r2SCAN predicts that Sc2C (discandium carbide) (No. 162) has a states at the Fermi level per eV per atom of its element (Sc 3d) of 0.73 and a states at the Fermi level per eV per atom of its element (C 2p) of 0.10.
r2SCAN gives Pd2AgSn8 (C2/m) a states at the Fermi level per eV per atom of its element (Pd 4d) of 0.20, a states at the Fermi level per eV per atom of its element (Ag 4d) of 0.046, a states at the Fermi level per eV per atom of its element (Sn 5s) of 0.094 and a states at the Fermi level per eV per atom of its element (Sn 5p) of 0.39.
r2SCAN gives NbTcSi (No. 189) a states at the Fermi level per eV per atom of its element (Nb 4d) of 1.16, a states at the Fermi level per eV per atom of its element (Tc 4d) of 1.01 and a states at the Fermi level per eV per atom of its element (Si 3p) of 0.083.
r2SCAN gives Ag4Au5Sn (No. 123) a states at the Fermi level per eV per atom of its element (Ag 4d) of 0.047, a states at the Fermi level per eV per atom of its element (Au 5d) of 0.071, a states at the Fermi level per eV per atom of its element (Sn 5s) of 0.11 and a states at the Fermi level per eV per atom of its element (Sn 5p) of 0.41.
r2SCAN predicts that CaLaPtZn (Amm2) has a states at the Fermi level per eV per atom of its element (Ca 3d) of 0.40, a states at the Fermi level per eV per atom of its element (La 5d) of 0.91, a states at the Fermi level per eV per atom of its element (La 4f) of 0.081, a states at the Fermi level per eV per atom of its element (Pt 5d) of 0.089 and a states at the Fermi level per eV per atom of its element (Zn 3d) of 0.006.
r2SCAN predicts that La3Pt2Zn2Ge4 (No. 71) has a states at the Fermi level per eV per atom of its element (La 5d) of 0.58, a states at the Fermi level per eV per atom of its element (La 4f) of 0.071, a states at the Fermi level per eV per atom of its element (Pt 5d) of 0.22, a states at the Fermi level per eV per atom of its element (Zn 3d) of 0.007, a states at the Fermi level per eV per atom of its element (Ge 4s) of 0.010 and a states at the Fermi level per eV per atom of its element (Ge 4p) of 0.30.
r2SCAN gives Sr2ZnPtO6 (P21/c) a states at the Fermi level per eV per atom of its element (Sr 4d) of 0.065, a states at the Fermi level per eV per atom of its element (Zn 3d) of 0.046, a states at the Fermi level per eV per atom of its element (Pt 5d) of 1.22 and a states at the Fermi level per eV per atom of its element (O 2p) of 0.38.
r2SCAN gives HfPt2Ag (I4/mmm) a states at the Fermi level per eV per atom of its element (Hf 5d) of 0.61, a states at the Fermi level per eV per atom of its element (Pt 5d) of 0.11 and a states at the Fermi level per eV per atom of its element (Ag 4d) of 0.055.